Computed values

Formula, Symmetry, Functional, Result
intermetallic Hf8AgZn3, P4/mmm, DFT-r2SCAN, plasma frequency 3.43 eV; rms Fermi velocity 3.90 ×10⁵ m/s; resistivity times mean free path 17.5 ×10⁻¹⁶ Ω m²; lowest plasma frequency 1.87 eV; highest plasma frequency 3.98 eV; resistivity times mean free path along best axis 13.1 ×10⁻¹⁶ Ω m²
yttrium rhodium platinum silicide YRhPtSi2, I-4m2, DFT-r2SCAN, plasma frequency 3.97 eV; rms Fermi velocity 4.63 ×10⁵ m/s; resistivity times mean free path 16.3 ×10⁻¹⁶ Ω m²; lowest plasma frequency 3.35 eV; highest plasma frequency 4.99 eV; resistivity times mean free path along best axis 11.1 ×10⁻¹⁶ Ω m²
C54 TiGe2, Fddd, DFT-r2SCAN, plasma frequency 5.02 eV; rms Fermi velocity 6.88 ×10⁵ m/s; resistivity times mean free path 14.3 ×10⁻¹⁶ Ω m²; lowest plasma frequency 4.91 eV; highest plasma frequency 5.17 eV; resistivity times mean free path along best axis 12.7 ×10⁻¹⁶ Ω m²
intermetallic Y3Pt2Au, Cmmm, DFT-r2SCAN, plasma frequency 6.09 eV; rms Fermi velocity 7.26 ×10⁵ m/s; resistivity times mean free path 9.97 ×10⁻¹⁶ Ω m²; lowest plasma frequency 5.65 eV; highest plasma frequency 6.34 eV; resistivity times mean free path along best axis 9.31 ×10⁻¹⁶ Ω m²
intermetallic La3Sn4, Cmcm, DFT-r2SCAN, plasma frequency 2.29 eV; rms Fermi velocity 3.98 ×10⁵ m/s; resistivity times mean free path 39.5 ×10⁻¹⁶ Ω m²; lowest plasma frequency 1.79 eV; highest plasma frequency 2.56 eV; resistivity times mean free path along best axis 32.3 ×10⁻¹⁶ Ω m²
erbium sulfide Er5S7, C2/m, DFT-r2SCAN, plasma frequency 2.25 eV; rms Fermi velocity 6.27 ×10⁵ m/s; resistivity times mean free path 62.4 ×10⁻¹⁶ Ω m²; lowest plasma frequency 0.97 eV; highest plasma frequency 3.42 eV; resistivity times mean free path along best axis 27.9 ×10⁻¹⁶ Ω m²
NSr4Te2, I4/mmm, r2SCAN+rVV10, plasma frequency 2.56 eV; rms Fermi velocity 4.43 ×10⁵ m/s; resistivity times mean free path 35.9 ×10⁻¹⁶ Ω m²; lowest plasma frequency 1.44 eV; highest plasma frequency 2.96 eV; resistivity times mean free path along best axis 27.4 ×10⁻¹⁶ Ω m²
SrRhPdBi2, P21/m, r2SCAN+rVV10, plasma frequency 3.97 eV; rms Fermi velocity 5.44 ×10⁵ m/s; resistivity times mean free path 18.3 ×10⁻¹⁶ Ω m²; lowest plasma frequency 1.64 eV; highest plasma frequency 4.87 eV; resistivity times mean free path along best axis 11.7 ×10⁻¹⁶ Ω m²
intermetallic TiFeSn, Pnma, DFT-r2SCAN, plasma frequency 1.96 eV; rms Fermi velocity 2.37 ×10⁵ m/s; resistivity times mean free path 37.7 ×10⁻¹⁶ Ω m²; lowest plasma frequency 1.87 eV; highest plasma frequency 2.09 eV; resistivity times mean free path along best axis 33.4 ×10⁻¹⁶ Ω m²
intermetallic Y5Ir2In4, Pbam, DFT-r2SCAN, plasma frequency 2.88 eV; rms Fermi velocity 3.73 ×10⁵ m/s; resistivity times mean free path 24.6 ×10⁻¹⁶ Ω m²; lowest plasma frequency 2.00 eV; highest plasma frequency 4.06 eV; resistivity times mean free path along best axis 14.8 ×10⁻¹⁶ Ω m²
intermetallic SrBe13, Fm-3c, DFT-r2SCAN, plasma frequency 2.90 eV; rms Fermi velocity 5.57 ×10⁵ m/s; resistivity times mean free path 33.8 ×10⁻¹⁶ Ω m²
cesium silver iodide Cs3Ag2I7, I4/mmm, r2SCAN+rVV10, plasma frequency 2.19 eV; rms Fermi velocity 5.87 ×10⁵ m/s; resistivity times mean free path 61.5 ×10⁻¹⁶ Ω m²; lowest plasma frequency 0.33 eV; highest plasma frequency 2.67 eV; resistivity times mean free path along best axis 41.4 ×10⁻¹⁶ Ω m²
As2CuLa2O2Ti, P-4m2, DFT-r2SCAN, plasma frequency 1.43 eV; rms Fermi velocity 2.65 ×10⁵ m/s; resistivity times mean free path 65.7 ×10⁻¹⁶ Ω m²; lowest plasma frequency 0.20 eV; highest plasma frequency 1.75 eV; resistivity times mean free path along best axis 44.1 ×10⁻¹⁶ Ω m²
palladium indium arsenide Pd8In2As, Immm, DFT-r2SCAN, plasma frequency 4.51 eV; rms Fermi velocity 5.60 ×10⁵ m/s; resistivity times mean free path 14.4 ×10⁻¹⁶ Ω m²; lowest plasma frequency 3.71 eV; highest plasma frequency 5.17 eV; resistivity times mean free path along best axis 10.4 ×10⁻¹⁶ Ω m²
Sc5GeTe4, I4/m, DFT-r2SCAN, plasma frequency 3.23 eV; rms Fermi velocity 3.89 ×10⁵ m/s; resistivity times mean free path 19.8 ×10⁻¹⁶ Ω m²; lowest plasma frequency 2.85 eV; highest plasma frequency 3.88 eV; resistivity times mean free path along best axis 15.9 ×10⁻¹⁶ Ω m²
BaMgAl, Pnma, DFT-r2SCAN, plasma frequency 2.85 eV; rms Fermi velocity 3.12 ×10⁵ m/s; resistivity times mean free path 21.1 ×10⁻¹⁶ Ω m²; lowest plasma frequency 2.61 eV; highest plasma frequency 2.97 eV; resistivity times mean free path along best axis 18.6 ×10⁻¹⁶ Ω m²
yttrium copper gallium silicide Y2Cu4Ga3Si, P-4m2, DFT-r2SCAN, plasma frequency 5.48 eV; rms Fermi velocity 6.76 ×10⁵ m/s; resistivity times mean free path 11.7 ×10⁻¹⁶ Ω m²; lowest plasma frequency 4.71 eV; highest plasma frequency 5.83 eV; resistivity times mean free path along best axis 10.4 ×10⁻¹⁶ Ω m²
Sr2Pd3AgAs4, P-4m2, DFT-r2SCAN, plasma frequency 3.99 eV; rms Fermi velocity 6.27 ×10⁵ m/s; resistivity times mean free path 20.2 ×10⁻¹⁶ Ω m²; lowest plasma frequency 3.06 eV; highest plasma frequency 4.39 eV; resistivity times mean free path along best axis 16.7 ×10⁻¹⁶ Ω m²
Zr5Fe4Ir, P4/mmm, DFT-r2SCAN, plasma frequency 3.98 eV; rms Fermi velocity 3.75 ×10⁵ m/s; resistivity times mean free path 13.3 ×10⁻¹⁶ Ω m²; lowest plasma frequency 2.12 eV; highest plasma frequency 4.64 eV; resistivity times mean free path along best axis 9.97 ×10⁻¹⁶ Ω m²
intermetallic CuAgAu4Zn2, R-3m, DFT-r2SCAN, plasma frequency 8.21 eV; rms Fermi velocity 12.7 ×10⁵ m/s; resistivity times mean free path 9.57 ×10⁻¹⁶ Ω m²; lowest plasma frequency 7.11 eV; highest plasma frequency 8.70 eV; resistivity times mean free path along best axis 8.69 ×10⁻¹⁶ Ω m²
ScTiSi, P-62m, DFT-r2SCAN, plasma frequency 1.94 eV; rms Fermi velocity 1.86 ×10⁵ m/s; resistivity times mean free path 29.1 ×10⁻¹⁶ Ω m²; lowest plasma frequency 1.93 eV; highest plasma frequency 1.96 eV; resistivity times mean free path along best axis 28.6 ×10⁻¹⁶ Ω m²
HfNi2P4Pd2Zr2, Pm, DFT-r2SCAN, plasma frequency 1.17 eV; rms Fermi velocity 2.20 ×10⁵ m/s; resistivity times mean free path 90.7 ×10⁻¹⁶ Ω m²; lowest plasma frequency 0.95 eV; highest plasma frequency 1.35 eV; resistivity times mean free path along best axis 78.0 ×10⁻¹⁶ Ω m²
strontium bismuth nickel oxide Sr5BiNi2O10, I4/mmm, r2SCAN+U, plasma frequency 1.80 eV; rms Fermi velocity 3.54 ×10⁵ m/s; resistivity times mean free path 58.1 ×10⁻¹⁶ Ω m²; lowest plasma frequency 1.66 eV; highest plasma frequency 1.87 eV; resistivity times mean free path along best axis 54.6 ×10⁻¹⁶ Ω m²
intermetallic Mg4Pt3Zn, I4/mmm, DFT-r2SCAN, plasma frequency 6.29 eV; rms Fermi velocity 9.06 ×10⁵ m/s; resistivity times mean free path 12.0 ×10⁻¹⁶ Ω m²; lowest plasma frequency 5.96 eV; highest plasma frequency 6.90 eV; resistivity times mean free path along best axis 10.7 ×10⁻¹⁶ Ω m²
AgAu2AlTe4, I-42m, r2SCAN+rVV10, plasma frequency 3.29 eV; rms Fermi velocity 4.65 ×10⁵ m/s; resistivity times mean free path 23.0 ×10⁻¹⁶ Ω m²; lowest plasma frequency 3.07 eV; highest plasma frequency 3.40 eV; resistivity times mean free path along best axis 21.1 ×10⁻¹⁶ Ω m²
yttrium nickel iridium germanide YNiIrGe2, P4/nmm, DFT-r2SCAN, plasma frequency 4.14 eV; rms Fermi velocity 5.72 ×10⁵ m/s; resistivity times mean free path 17.0 ×10⁻¹⁶ Ω m²; lowest plasma frequency 2.69 eV; highest plasma frequency 4.70 eV; resistivity times mean free path along best axis 13.3 ×10⁻¹⁶ Ω m²
intermetallic TaNbVW, F-43m, DFT-r2SCAN, plasma frequency 4.94 eV; rms Fermi velocity 4.30 ×10⁵ m/s; resistivity times mean free path 9.78 ×10⁻¹⁶ Ω m²
ytterbium rhodium germanide Yb4Rh7Ge6, Im-3m, DFT-r2SCAN, plasma frequency 1.89 eV; rms Fermi velocity 1.22 ×10⁵ m/s; resistivity times mean free path 27.4 ×10⁻¹⁶ Ω m²; spin polarisation of current 31 %
VFeRuGe, F-43m, DFT-r2SCAN, plasma frequency 2.45 eV; rms Fermi velocity 2.85 ×10⁵ m/s; resistivity times mean free path 25.4 ×10⁻¹⁶ Ω m²
TiCr4Al, F-43m, DFT-r2SCAN, plasma frequency 4.08 eV; rms Fermi velocity 3.26 ×10⁵ m/s; resistivity times mean free path 10.6 ×10⁻¹⁶ Ω m²
intermetallic La2PdZn2, C2/m, DFT-r2SCAN, plasma frequency 2.57 eV; rms Fermi velocity 2.96 ×10⁵ m/s; resistivity times mean free path 24.3 ×10⁻¹⁶ Ω m²; lowest plasma frequency 2.41 eV; highest plasma frequency 2.77 eV; resistivity times mean free path along best axis 21.5 ×10⁻¹⁶ Ω m²
intermetallic La3NiPt2Zn3, P-62m, DFT-r2SCAN, plasma frequency 3.56 eV; rms Fermi velocity 3.71 ×10⁵ m/s; resistivity times mean free path 15.6 ×10⁻¹⁶ Ω m²; lowest plasma frequency 3.03 eV; highest plasma frequency 4.44 eV; resistivity times mean free path along best axis 10.1 ×10⁻¹⁶ Ω m²